| Crystal | Symmetry | Case | Method | Remark | Result |
|---|---|---|---|---|---|
| orthorhombic PrGeSi | Imma | - | r2SCAN meta-GGA | - | absorption cross section per particle volume (C_abs/V) for a small sphere immersed in water, 400 to 700 nm 16 μm²/μm³; absorption cross section per particle volume (C_abs/V) for a small sphere immersed in water, 700 to 1350 nm 4.3 μm²/μm³ |
| Fe5Si | P-3m1 | (01-12) surface | r2SCAN meta-GGA | - | E_vac − EF 4.75 eV |
| cubic Be4TeO7 | F-43m | - | r2SCAN meta-GGA | - | minimum beryllium–oxygen bond distance d_min 1.62 Å; minimum tellurium–oxygen bond distance d_min 1.92 Å |
| B2 YCd | Pm-3m | - | r2SCAN meta-GGA | - | average Bader volume per Y atom 18.4 Å3; average Bader volume per Cd atom 33.8 Å3 |
| G-phase Al16Co7Ti6 | - | - | PET-OMat-S (machine-learned potential) | - | ΔHf -0.52 eV atom⁻¹ |
| monoclinic Os2AgO2Br6 | Cm | 189Os Mössbauer spectrum | r²SCAN+rVV10 | - | mean isomer shift δ (vs. ¹⁸⁹Ir source) 0.45 mm/s |
| orthorhombic strontium magnesium bismuth antimonide (Sr2MgBiSb) | Cmc2_1 | H at an interstitial site (H_i), in the growth limit that most favours this defect | r²SCAN+rVV10 with HSE06 band edges | - | defect formation energy of the +1 charge state for EF at the valence band edge 1.09 eV; defect formation energy of the -1 charge state for EF at the valence band edge 1.74 eV |
| aluminum arsenide (AlAs) | - | Be-H pair (Be_Al–H_i) | HSE06 hybrid DFT | Be_Al–H_i(-2) is lower with its parts further apart | ε(0/-2) − Ev 1.71 eV; Ec − ε(0/-2) 0.38 eV |
| orthorhombic strontium zirconium oxide (SrZrO3) | Pnma | - | r²SCAN+rVV10 | - | electron effective mass for density of states calculations 0.86 m_0; hole density-of-states effective mass 12.45 m_0; smallest splitting between the lowest and next conduction bands near the conduction band minimum 0.03 eV; m*e along the lightest axis 0.58 m_0; electron effective mass in the heaviest direction 1.01 m_0; absolute CBM offset between spin channels 0.00 eV |
| triclinic C16H12N4O22Rb2U | P-1 | - | r²SCAN+U | - | energy above the convex hull 136 meV per atom; density 2.55 g cm⁻³ |
| orthorhombic scandium titanium nitride (Sc2TiN3) | Immm | at the lattice parameters of Sc2ZrN3 | r2SCAN meta-GGA | - | frequency of the lowest Γ-point optical mode (negative values denote imaginary frequencies) 130.3 cm⁻¹ |
| triclinic InClBr2 | P1 | - | PET-MAD-S 1.6+D3(BJ) (machine-learned potential) | - | frequency of the lowest Γ-point optical mode (negative values denote imaginary frequencies) 59.45 cm⁻¹ |
| monoclinic CuBaSi2P3 | P2_1/m | - | HSE06 + SOC | - | S_undoped(600 K) with DOS scattering -521 uV/K; S_undoped(900 K) with DOS scattering -405 uV/K |
| rhombohedral intermetallic PdAu2Sn4 | R-3m | - | r2SCAN meta-GGA | - | frequency of the lowest Γ-point optical mode (negative values denote imaginary frequencies) 19.75 cm⁻¹ |
| orthorhombic palladium telluride (Pd3Te2) | Cmcm | (100) slab, Pd3Te2-terminated, with Pd3Te2 beneath | r2SCAN meta-GGA | - | direction-averaged surface stress (tensile positive) -0.1 N/m |
| rhombohedral Bi2Ge3Se6 | R3m | electrons | HSE06 + SOC | - | thermopower S with 1e+18 carriers/cm³ at 600 K -7 uV/K; thermopower S with 1e+19 carriers/cm³ at 600 K -7 uV/K; thermopower S with 1e+20 carriers/cm³ at 600 K -8 uV/K; thermopower S with 1e+21 carriers/cm³ at 600 K -21 uV/K |